Compound  Space group  Case  Functional  Remark  Result
ordered Sn₀.₅Ge₀.₅Se  C2, no. 5  -  optB88-vdW  doubtful: it includes the strain energy of another functional's geometry  heat of formation -0.4 eV per atom
Ag2FeGaO4  P-3m1  -  r²SCAN+U  -  vibrational free energy at 50 K 58 meV atom⁻¹; vibrational free energy at 100 K 56 meV atom⁻¹; vibrational free energy at 200 K 45 meV atom⁻¹; vibrational free energy at 298 K 25 meV atom⁻¹; vibrational free energy at 600 K -72 meV atom⁻¹; vibrational free energy at 1000 K -256 meV atom⁻¹
LaYTe₃  Pnma, no. 62  -  HSE06  -  heat of formation -1.8 eV per atom
Rb₃Sc₃HfSe₈  R-3m, no. 166  temperature: 300 K  r²SCAN+rVV10  -  phononic part of the thermal conductivity 1.9 W/m·K; lattice thermal conductivity without isotope scattering 1.9 W/m·K; lattice thermal conductivity κ_L for 100 nm grains 1.4 W/m·K; phonon thermal diffusivity D_ph 1.3 mm²/s; volumetric heat capacity at constant volume 1.40 MJ/(m³ K); heat-capacity-weighted anharmonic phonon linewidth as a percentage of frequency 1.9
Sc2NbC2  C2/c  -  r²SCAN  -  zz component of the Nb electric-field-gradient tensor in its principal axis system -11.0 ×10²¹ V/m²; η_Q(Nb) 0.36; size of the Nb NMR quadrupolar coupling C_Q 85.0 MHz; frequency of the uppermost Nb NQR line 14.0 MHz; zz component of the C electric-field-gradient tensor in its principal axis system 0.92 ×10²¹ V/m²; η_Q(C) 0.69
ZnInAsTe  R3m, no. 160  -  r²SCAN+D3(BJ)  doubtful: it includes the strain energy of another functional's geometry  heat of formation -0.4 eV per atom
Cu₄InP₁₀  R3m, no. 160  -  r²SCAN  -  Bader partial charge averaged over Cu sites 0.24 e; Bader partial charge averaged over In sites 0.69 e; Bader partial charge averaged over P sites -0.17 e
BaSr₇MnFe₇O₂₄  R3m, no. 160  -  r²SCAN+U  -  μ_0M 0.79 T; electron spin polarisation at ε_F 54 %